Within revPBE, La5Ge3 in P63/mcm is found to have a unit cell volume of 501.0 Å³ and a number of formula units Z of 2. BaHfSe3 in Pnma was studied in r²SCAN+rVV10, where its unit cell volume equals 552.4 Å³ and its number of formula units Z equals 4.